Simulation summary

SrPb2Te3 (space group P-3m1, No. 164) | r2SCAN+rVV10 | volume of the unit cell 211.8 Å³ | number of atoms in the cell 6
Nb2Pd (space group P4/nmm, No. 129) | TPSS | volume of the unit cell (6 atoms) 102.5 Å³
Cs2CdPbBr6 (space group Fm-3m) | PBE+D3(BJ) | volume of the unit cell 1514 Å³ | number of atoms in the cell 40 | volume per atom 37.85 Å³
YSc3GeBiTe2 (space group Pm, No. 6) | r²SCAN | volume of the unit cell 208.4 Å³ | number of formula units Z 1
LuScO3 (space group P-1, No. 2) | r²SCAN | volume of the unit cell 257.6 Å³ | number of formula units Z 4 | volume per atom 12.88 Å³
GeBi2Se2Te2 (space group Imm2, No. 44) | r²SCAN | volume of the unit cell (Z = 2) 448.9 Å³ | volume per atom 32.07 Å³
Pt4Zn3Ga (space group Fmmm, No. 69) | PET-OMAD-S (machine-learned potential) | volume of the unit cell 450.2 Å³ | number of atoms in the cell 32 | volume per atom 14.07 Å³
LaRhBi (space group Pnma, No. 62) | r²SCAN | volume of the unit cell (12 atoms) 296.6 Å³
In4Ta3NbO16 (space group C2, No. 5) | MACE-MPA-0 (machine-learned potential) | volume of the unit cell 602.6 Å³ | number of formula units Z 2
HfTa3C4 (space group C2/m, No. 12) | GGA-PBEsol | volume of the unit cell 179.6 Å³ | number of formula units Z 2 | volume per atom 11.23 Å³
K2CaHfSe4 (space group P2/m, No. 10) | PET-MAD-S 1.6 (machine-learned potential) | volume of the unit cell (8 atoms) 221.6 Å³ | volume per atom 27.71 Å³
Hf6Zr2Co (space group Amm2, No. 38) | r²SCAN | volume of the unit cell 384.8 Å³ | number of formula units Z 2
Cd2Hg2SeTe3 (space group Pmm2, No. 25) | PBE0 | volume of the unit cell (8 atoms) 269.1 Å³ | volume per atom 33.64 Å³
BaGa2Al2 (space group I4/mmm, No. 139) | r²SCAN | volume of the unit cell (Z = 2) 224.4 Å³
RbNa3O2 (space group R-3m) | r2SCAN+rVV10 | volume of the unit cell (hexagonal axes) 612.0 Å³ | number of atoms in the cell 36
KYS2 (space group R-3m, No. 166) | GGA-PBE | volume of the unit cell (hexagonal axes) 314.2 Å³ | number of atoms in the cell 12
ThSe2 (space group P-62m) | r2SCAN+rVV10 | volume of the unit cell 227.5 Å³ | number of formula units Z 3
Sr2In2O5 (space group Pnma) | r²SCAN | volume of the unit cell (36 atoms) 562.3 Å³
Hf3CSb (space group Cmcm, No. 63) | r²SCAN | volume of the unit cell 359.6 Å³ | number of formula units Z 4 | volume per atom 17.98 Å³
cubic Sr2Si | LDA | volume of the unit cell 415.3 Å³ | number of formula units Z 4
YRh3O6 (space group P212121, No. 19) | r²SCAN | volume of the unit cell 896.0 Å³ | number of atoms in the cell 80
TiTaNbN3 (space group C2) | PET-MAD-S 1.6 (machine-learned potential) | volume of the unit cell 123.5 Å³ | number of formula units Z 2
PbSbSe2I (space group C2/m, No. 12) | HSE | volume of the unit cell 665.6 Å³ | number of formula units Z 4
rock-salt NbC | revPBE | volume of the unit cell (Z = 4) 90.61 Å³